Formula; Symmetry; Case; Method; Adsorption energy of F by a learned potential, on a structure that it relaxed and DFT didn't [eV]
Co3Ge2; R-3m; (0001) surface, slab: large; learned potential, on a structure that it relaxed and DFT didn't; -0.42